Simulation summary

Sr2Cu4SnGe3 (P-4m2)
functional: DFT-r2SCAN
remark: metallic, and in good metals electrons carry most of the heat
Pugh's ductility index (B/G): 1.92
longitudinal acoustic velocity: 4.45 km/s
transverse acoustic velocity: 2.46 km/s
average sound speed v_avg: 2.75 km/s
θD: 305 K
minimum lattice thermal conductivity: 0.73 W/mK

C10H24CdCl2N4S2 (P-1, #2)
functional: r²SCAN+rVV10
Pugh's ductility index (B/G): 2.82
longitudinal acoustic velocity: 3.71 km/s
transverse acoustic velocity: 1.82 km/s
average sound speed v_avg: 2.05 km/s
θD: 281 K
minimum lattice thermal conductivity: 0.87 W/mK

Ca2PbI6 (R-3m)
functional: r²SCAN+rVV10
Pugh's ductility index (B/G): 1.88
longitudinal acoustic velocity: 2.25 km/s
transverse acoustic velocity: 1.26 km/s
average sound speed v_avg: 1.40 km/s
θD: 121 K
minimum lattice thermal conductivity: 0.22 W/mK

GeMn3N (I4/mcm, #140)
functional: DFT-r2SCAN
remark: metallic, and in good metals electrons carry most of the heat
Pugh's ductility index (B/G): 1.80
longitudinal acoustic velocity: 5.21 km/s
transverse acoustic velocity: 2.95 km/s
average sound speed v_avg: 3.28 km/s
θD: 420 K
minimum lattice thermal conductivity: 1.1 W/mK

chalcopyrite-type LiN2P
functional: DFT-r2SCAN
Pugh's ductility index (B/G): 1.36
longitudinal acoustic velocity: 9.90 km/s
transverse acoustic velocity: 6.03 km/s
average sound speed v_avg: 6.67 km/s
θD: 944 K
minimum lattice thermal conductivity: 2.8 W/mK

Al4CaTe7 (Pmn2_1, #31)
functional: r²SCAN+rVV10
Pugh's ductility index (B/G): 1.54
longitudinal acoustic velocity: 2.91 km/s
transverse acoustic velocity: 1.72 km/s
average sound speed v_avg: 1.90 km/s
θD: 174 K
minimum lattice thermal conductivity: 0.33 W/mK

As4Ba8F2O (I4/mmm, #139)
functional: r²SCAN+rVV10
Pugh's ductility index (B/G): 3.64
longitudinal acoustic velocity: 3.42 km/s
transverse acoustic velocity: 1.53 km/s
average sound speed v_avg: 1.73 km/s
θD: 164 K
minimum lattice thermal conductivity: 0.37 W/mK

OSc2Sn (Pnma, #62)
functional: DFT-r2SCAN
remark: metallic, and in good metals electrons carry most of the heat
Pugh's ductility index (B/G): 2.10
longitudinal acoustic velocity: 5.22 km/s
transverse acoustic velocity: 2.82 km/s
average sound speed v_avg: 3.14 km/s
θD: 348 K
minimum lattice thermal conductivity: 0.83 W/mK

Cl2Fe2O4Sr3 (I4/mmm, #139)
functional: r²SCAN+U
Pugh's ductility index (B/G): 1.71
longitudinal acoustic velocity: 5.38 km/s
transverse acoustic velocity: 3.08 km/s
average sound speed v_avg: 3.42 km/s
θD: 399 K
minimum lattice thermal conductivity: 0.98 W/mK

Sc3In2Se6 (C2/m)
functional: r²SCAN+rVV10
remark: metallic, and in good metals electrons carry most of the heat
Pugh's ductility index (B/G): 1.53
longitudinal acoustic velocity: 4.10 km/s
transverse acoustic velocity: 2.42 km/s
average sound speed v_avg: 2.68 km/s
θD: 272 K
minimum lattice thermal conductivity: 0.58 W/mK

Ba2Pt6SiSn (C2/m, #12)
functional: DFT-r2SCAN
remark: metallic, and in good metals electrons carry most of the heat
Pugh's ductility index (B/G): 2.93
longitudinal acoustic velocity: 3.62 km/s
transverse acoustic velocity: 1.76 km/s
average sound speed v_avg: 1.97 km/s
θD: 208 K
minimum lattice thermal conductivity: 0.50 W/mK

InPt5Sb (P4/mmm, #123)
functional: DFT-r2SCAN
remark: metallic, and in good metals electrons carry most of the heat
Pugh's ductility index (B/G): 3.07
longitudinal acoustic velocity: 4.13 km/s
transverse acoustic velocity: 1.97 km/s
average sound speed v_avg: 2.21 km/s
θD: 254 K
minimum lattice thermal conductivity: 0.67 W/mK

Ag2BaSe2 (I4/mmm, #139)
functional: r²SCAN+rVV10
Pugh's ductility index (B/G): 2.47
longitudinal acoustic velocity: 3.55 km/s
transverse acoustic velocity: 1.82 km/s
average sound speed v_avg: 2.04 km/s
θD: 209 K
minimum lattice thermal conductivity: 0.47 W/mK

YSc2In (P4/mmm)
functional: DFT-r2SCAN
remark: metallic, and in good metals electrons carry most of the heat
Pugh's ductility index (B/G): 1.57
longitudinal acoustic velocity: 4.67 km/s
transverse acoustic velocity: 2.74 km/s
average sound speed v_avg: 3.04 km/s
θD: 309 K
minimum lattice thermal conductivity: 0.66 W/mK

Ga4Ti2Tm (I4/mmm, #139)
functional: DFT-r2SCAN
remark: metallic, and in good metals electrons carry most of the heat
Pugh's ductility index (B/G): 1.63
longitudinal acoustic velocity: 5.07 km/s
transverse acoustic velocity: 2.95 km/s
average sound speed v_avg: 3.27 km/s
θD: 376 K
minimum lattice thermal conductivity: 0.91 W/mK

Ba2Bi2Zn (Ibam, #72)
functional: r²SCAN+rVV10
Pugh's ductility index (B/G): 1.85
longitudinal acoustic velocity: 2.90 km/s
transverse acoustic velocity: 1.62 km/s
average sound speed v_avg: 1.80 km/s
θD: 161 K
minimum lattice thermal conductivity: 0.31 W/mK